DFT results

[r2SCAN meta-GGA] Zr5Ir2 [C2/c]: mean Zr Bader volume = 17.7 Å^3, mean Ir Bader volume = 31.4 Å^3
[DFT-LDA] PbHg2ZnTe4 [P-4m2] (remark: doubtful: it includes the strain energy of another functional's geometry): enthalpy of formation = -0.13 eV atom⁻¹
[HSE06 hybrid DFT] monoclinic ZrO2, La-on-Zr substitution paired with a Hf-on-Zr substitution (remark: the host may rearrange around La_Zr(+2)): E_bind ((Hf(Zr)–La(Zr))^{+2} from Hf(Zr)^{0} + La(Zr)^{+2}, positive means attraction) = 0.02 eV
[r2SCAN meta-GGA] Ti4Co2Al5 [P2/m]: Ti 3d electron count per atom (filled states) = 3.0, DOS-weighted average of E − EF over occupied Ti 3d states = -1.93 eV, Co 3d electron count per atom (filled states) = 7.9, DOS-weighted average of E − EF over occupied Co 3d states = -2.34 eV, Al 3p electron count per atom (filled states) = 2.4, DOS-weighted average of E − EF over occupied Al 3p states = -3.07 eV
[HSE06 + SOC] ZnAlSbTe [R3m]: intrinsic a-axis thermopower at 900 K = -262 μV K⁻¹, undoped c-axis Seebeck coefficient at 900 K = -362 μV K⁻¹
[PET-OMAD-S (machine-learned potential)] Cs2MgGeTe4 [I-42m] (remark: without LO-TO splitting): maximum zone-center phonon frequency (no LO-TO splitting) = 263 cm^-1
[SevenNet-l3i5+D3(BJ) (machine-learned potential)] PtN2O2 [R-3m]: lowest zone-centre optic mode frequency (negative when imaginary) = -125.3 cm^-1
[r²SCAN+U] Sr2Mn2SnO8 [C2/m]: mean on-site interatomic force constant (IFC) for Sr = 142 N/m, mean on-site interatomic force constant (IFC) for Mn = 424 N/m, mean on-site interatomic force constant (IFC) for Sn = 425 N/m, mean on-site interatomic force constant (IFC) for O = 205 N/m
[r²SCAN+rVV10 with HSE06 band edges] lithium oxide (110) with an iridium(111) overlayer: barrier height ΦBn = 4.18 eV
[r²SCAN+rVV10] YTaF8 [P422]: ρ_calc = 6.25 g/cm^3, signed distance to the hull of all other phases (positive above) = 18 meV per atom, atomisation energy per atom = 5.87 eV atom⁻¹
[HSE06 hybrid DFT] InGaSnO5 [P2/m]: computed electronic band gap = 3.29 eV
[r²SCAN+rVV10 with HSE06 band edges] rhombohedral Ba2NF(10-14)/orthorhombic lanthanum scandate (001): valence-band offset (Ba2NF minus LaScO3) = 2.52 eV, conduction-band offset (Ba2NF minus LaScO3) = -1.48 eV
[r2SCAN meta-GGA] HgTcO4Cl [C2/m]: non-SOC r2SCAN band gap = 2.85 eV
[r²SCAN+rVV10] LaBi3 [I4/mmm]: D(EF) with spin-orbit interaction = 0.64 per eV per atom
[r2SCAN meta-GGA] Li2ZrP2 [P-3m1]: interband transition threshold = 0.76 eV, αs (opaque sample) = 58 %, T_vis of a 10 nm film = 35 %, width of the energy range where the principal components of Re ε differ in sign = 0.00 eV, ⟨ε2^inter⟩ (800–2500 nm) = 8.1
[r2SCAN meta-GGA] VAs2 [P6422]: cell volume per atom = 15.4 Å3/atom
[r²SCAN+U+rVV10] TlNiRhCl6 [P312]: ⟨q_Bader⟩(Tl) = 0.80 e, ⟨q_Bader⟩(Ni) = 1.17 e, ⟨q_Bader⟩(Rh) = 1.03 e, ⟨q_Bader⟩(Cl) = -0.50 e
[r²SCAN+U] La2CoFeO6 [R-3]: La RMS displacement per axis at 298 K = 0.071 angstrom, Co RMS displacement per axis at 298 K = 0.052 angstrom, Fe RMS displacement per axis at 298 K = 0.060 angstrom, O RMS displacement per axis at 298 K = 0.087 angstrom
[HSE06 hybrid DFT] Rb2As3 [Fmmm]: electronic contribution to the dielectric constant = 5.19, refractive index (RI) = 2.28, optical birefringence = 0.423, reflectance in the transparent region below the gap = 0.152, electronic dipole polarizability = 24.0 Å³ per formula unit
[r²SCAN+rVV10] Y5In2Te2 [Cmce]: K0 = 64 GPa
[r2SCAN meta-GGA] Y2MgZn4(010) surface [C2/m], outermost layer Y2MgZn4, subsurface Y2MgZn4: work function Φ = 3.85 eV
[r2SCAN meta-GGA] NiAu4Zn3 [P4/mmm]: Ni 3d projected DOS at the Fermi level (states/eV per Ni atom) = 1.08, Au 5d projected DOS at the Fermi level (states/eV per Au atom) = 0.071, Zn 3d projected DOS at the Fermi level (states/eV per Zn atom) = 0.006
[r²SCAN with HSE06 band edges] Cu2SiSe3 [Cc], N on Se's site, site 4a at 0.39 0.08 0.14: transition level ε(0/-1) measured from the VBM = 0.05 eV, transition level ε(0/-1) measured down from the CBM = 1.35 eV
[r2SCAN meta-GGA] RbKCu2F8 [I-4]: ΔE_hull = 64 meV per atom, atomisation energy per atom = 3.51 eV atom⁻¹, ρ_calc = 3.76 g/cm^3